Calculated properties

Compound	Symmetry	Functional	Result
LuY3O	Pm-3m	HSEsol	cell volume V (Z = 1) 116.0 Å³
LaOI (lanthanum oxyiodide)	P4/nmm	PET-OMAD-S+D3(BJ) (machine-learned potential)	cell volume V (6 atoms) 145.5 Å³
InIr24Ni11	Pmmm	r2SCAN	cell volume V 478.4 Å³; number of atoms in the cell 36; volume per atom 13.29 Å³
TiAl2CaO6	P4/mmm	r2SCAN	cell volume V (10 atoms) 95.18 Å³; volume per atom 9.518 Å³
GdLiSe2	R-3m	PBEsol	cell volume V (hexagonal axes, Z = 3) 272.0 Å³; volume per atom 22.67 Å³
Al5Ni2Y	Immm	r2SCAN	cell volume V 258.2 Å³; number of atoms in the cell 16; volume per atom 16.14 Å³
SrZn3Al2	P6/mmm	r2SCAN	cell volume V 113.8 Å³; number of formula units Z 1
Y2BaSiO3N2	I4cm	r2SCAN+rVV10	cell volume V 474.1 Å³; number of formula units Z 4